Crystal; Symmetry; Method; Plasma frequency ω_p [eV]; Root-mean-square Fermi velocity [×10⁵ m/s]; ρλ [×10⁻¹⁶ Ω m²]; Lowest free-carrier plasma energy [eV]; ω_p,max [eV]; Resistivity × MFP along the best axis [×10⁻¹⁶ Ω m²]
Ga6Fe6Mg; Immm; r2SCAN; 2.80; 3.32; 22.3; 2.31; 3.49; 16.4
AuPt6Pd5; Immm; r2SCAN; 5.61; 3.44; 6.59; 5.41; 5.83; 6.29
Ga2NiCa3; Pnma; r2SCAN; 2.79; 3.20; 22.3; 1.64; 4.17; 10.8
Cu2Pt2Ni5; C2/m; r2SCAN; 4.94; 3.53; 9.98; 4.66; 5.11; 9.30